Computed values

ThCoAsN (P4/nmm) by r2SCAN (remark: the magnetic order is undecided) -> total spin moment per formula unit 0.62 μB